C17H20N2 [P2_1] was studied in r²SCAN+rVV10 shifted to the HSE06 gap, where its principal refractive index at 589 nm (42° from a) equals 1.69, its index of refraction along b at a wavelength of 589 nm equals 1.88 and its index of refraction at 589 nm for light polarized 43° from the c-axis equals 2.14.
WMo2Fe [Cmm2] was studied in r2SCAN meta-GGA, where its unscreened plasma frequency equals 5.91 eV, its rms electron group velocity at E_F equals 6.11 ×10⁵ m/s, its λ × ρ_0 equals 9.34 ×10⁻¹⁶ Ω m², its ω_p,min equals 3.16 eV, its largest principal plasma frequency equals 7.03 eV and its ρ × λ (best axis) equals 6.96 ×10⁻¹⁶ Ω m².
Mg4AuIn2 [I4/mmm] was studied in r2SCAN meta-GGA, where its real part of the dielectric function at 633 nm equals -24 and its imaginary permittivity ε″ at 633 nm equals 18.
K3Pb2NpSe6 [C2/m] was studied in r²SCAN+rVV10, where its magnetic moment per atom equals 0.00 μB per atom.
CaPd4Zn2In [R-3m] was studied in r2SCAN meta-GGA, where its E_form equals -0.56 eV per atom.
LaCoAl [C2/m] was studied in r2SCAN meta-GGA, where its B_0 equals 59 GPa.
Mg3SnSe2Te2 [P4/mmm] was studied in mBEEF (remark: doubtful: it includes the strain energy of another functional's geometry), where its E_form equals -0.81 eV per atom.
Within DFT (PBEsol), 2H-ScCuO2 [P63/mmc] (+0.75% uniaxial strain along [0001]) is found to have a theoretical bandgap energy of 2.32 eV. Experimentally, unstrained ScCuO2 (phase not stated) has an optical gap of 3.3 eV.